Simulation summary

Task: estimate the r²SCAN+rVV10 result for Pmc21 ScAlN2(110) [wurtzite (10-10)] on Pnnm In4Se3(010).
Answer: ideal work of separation 0.683 J/m^2, minimum interfacial distance 2.22 Å and interface dipole barrier -1.26 eV